Computed values

| Formula | Symmetry | Functional | Result |
|---|---|---|---|
| FrH₃K₂ | P3̄m1 | r2SCAN | unit-cell volume (Z = 1) 157.4 Å³; volume per atom 26.23 Å³ |
| BMn₆NZn₂ | P4/mmm | PBE | unit-cell volume (10 atoms) 117.4 Å³ |
| BaCa2Mg | P4mm | r2SCAN | unit cell volume (4 atoms) 169.9 Å³; volume per atom 42.47 Å³ |
| GePt₂SiTa₂ | Pmc2₁ | HSE06 | unit-cell volume 185.3 Å³; number of atoms in the cell 12; volume per atom 15.44 Å³ |
| Cr₄Cs₃O₁₂ | R3 | r2SCAN+rVV10 | conventional cell volume (hexagonal axes) 962.2 Å³; number of formula units Z 3 |
| Zr3Ge4 | Cmcm | r2SCAN | volume of the conventional unit cell (Z = 4) 526.3 Å³; volume per atom 18.80 Å³ |
| In₃Pd₂ | P3̄m1 | PBEsol | volume of the unit cell (5 atoms) 97.95 Å³ |
| Al₄CuMo | R3̄m | PBEsol | conventional cell volume (hexagonal axes, 18 atoms) 298.8 Å³ |
| Al₃Cu₂Ni | P4/mmm | HSE12s | cell volume V (Z = 1) 76.06 Å³ |
| La4SiO8 | C2/m | r2SCAN | unit cell volume 425.5 Å³; number of atoms in the cell 26 |
| D024 HfPd3 | P63/mmc | optB86b-vdW | volume of the conventional unit cell (Z = 4) 251.8 Å³ |
| SrBi4Te7 | P-3m1 | HSE06+D3 | volume of the unit cell (Z = 1) 395.3 Å³ |
| Al₃Ru | P4₂/mnm | r2SCAN | unit cell volume (Z = 4) 276.2 Å³ |
| AgPRh₅ | P4/mmm | PET-OMat-S (machine-learned potential) | volume of the unit cell 102.5 Å³; number of formula units Z 1; volume per atom 14.64 Å³ |
| GePdSe₄ | P2/m | rVV10 | unit cell volume (6 atoms) 138.3 Å³ |
| wolframite-type magnesium molybdate | P2/c | r2SCAN+rVV10 | volume of the unit cell (12 atoms) 129.4 Å³ |